At the HSEsol level, Na2AuSb (space group Cmcm) shows a net magnetic moment of 0.00 μB per atom. According to r2SCAN+rVV10, lithium hexafluoroaluminate (space group #225) has a net magnetic moment of 0.00 μB per atom. According to r2SCAN+rVV10, BeAl₂S₄ (space group #82) has a net magnetic moment of 0.00 μB per atom. According to r2SCAN+U, MgV₃O₄ (space group #160) has a net magnetic moment of 0.00 μB per atom. At the DFT (r2SCAN) level, germanium diarsenide (space group #164) shows a net magnetic moment of 0.00 μB per atom. According to DFT (r2SCAN), Ba₂ZrSi₂O₈ (space group #100) has a net magnetic moment of 0.00 μB per atom. At the r2SCAN+U+rVV10 level, Bi2VO5 (space group Cmc21) (remark: the magnetic order is undecided) shows a net magnetic moment of 0.12 μB per atom. According to DFT (PBE), Ce₂Ag₈Al₉ (space group #166) has a net magnetic moment of 0.00 μB per atom.